We ran r2SCAN+U on krausite (KFe(SO4)2·H2O) and found that its net magnetic moment is 0.00 μB per formula unit.
When γ′-Co4N is calculated with PBE, the magnetic moment per formula unit is 6.33 μB.
When Al4GaMn5 [P4/mmm, No. 123] is calculated with LDA (remark: another spin order may be lower), the magnetic moment per formula unit is 9.73 μB.
We ran r2SCAN on Co2Mg3Nd4 [P2/m, No. 10] (remark: 4f moments left out; the magnetic order is undecided) and found that its magnetic moment is 0.00 μB/formula unit.